Calculated properties

ordered Cd0.5Zn0.5O [P-4m2, #115] by r²SCAN (remark: signs depend on the cell's orientation) -> piezoelectric strain coefficient d15 -29.2 pC/N, piezoelectric strain coefficient d31 -8.0 pC/N
CaCrTi(PO4)3 [R3c, #161] by r2SCAN+U and HSE06 (remark: signs depend on the cell's orientation) -> piezoelectric strain coefficient d15 -1.4 pC/N, piezoelectric strain coefficient d22 0.2 pC/N, piezoelectric strain coefficient d31 -0.6 pC/N, piezoelectric strain coefficient d33 0.2 pC/N